First-principles data

Compound, Space group, Theory, Result
orthorhombic TiMo₂Al, Ama2, hybrid DFT (HSE06), calculated band gap 0.00 eV
monoclinic Sc₃HfSi₄O₁₃N, C2/m, fully quasi-harmonic phonons in HSE06 (with r²SCAN's k-mesh correction), HSE06 fully quasi-harmonic mean linear CTE at room temperature 2.7 10⁻⁶/K
"cubic LuMg(100) on a hexagonal GaN(10-10) substrate, lattice match 2", -, r²SCAN+rVV10, shortest film–substrate distance 2.29 Å; potential step due to the interface dipole -0.505 eV
orthorhombic BeBr₂, Ibam, r²SCAN+rVV10, rms vibrational amplitude of beryllium along a single axis at T = 298 K 0.160 Å; rms vibrational amplitude of bromine along a single axis at T = 298 K 0.169 Å